| Crystal | Symmetry | Theory | Result |
|---|---|---|---|
| Hf2TaS2Se4 | Cm | rVV10 | unit cell volume (Z = 2) 425.9 Å³ |
| antifluorite magnesium stannide | Fm-3m | PBE | volume of the conventional unit cell (Z = 4) 315.9 Å³ |
| CuNi3Co4 | Pmmm | LDA | volume of the conventional unit cell (Z = 1) 81.24 Å³; volume per atom 10.16 Å³ |
| TcFeF6 | P-1 | r²SCAN+U | volume of the unit cell (Z = 1) 105.1 Å³ |
| MoCrHf2N2 | Amm2 | HSE06 | cell volume V 161.7 Å³; number of formula units Z 2; volume per atom 13.48 Å³ |
| NbMg2N3 | Cmcm | r²SCAN | unit cell volume 293.9 Å³; number of atoms in the cell 24 |
| SnLuO | P4/nmm | HSE12s | volume of the unit cell (6 atoms) 116.3 Å³; volume per atom 19.38 Å³ |
| CaPtGe2 | R-3m | r²SCAN | unit cell volume (hexagonal axes) 242.5 Å³; number of formula units Z 3 |
| Sn2MnZr6 | P-62m | r²SCAN+rVV10 | volume of the unit cell 191.5 Å³; number of atoms in the cell 9; volume per atom 21.28 Å³ |
| AlInAsP | Pmm2 | PET-MAD-S 1.6 (machine-learned potential) | conventional cell volume (4 atoms) 96.88 Å³ |
| hafnium (Hf) | P6/mmm | PBEsol | unit-cell volume (3 atoms) 65.01 Å³ |
| Pb2SeTe | P21/m | rev-vdW-DF2 | volume of the unit cell 509.8 Å³; number of formula units Z 4 |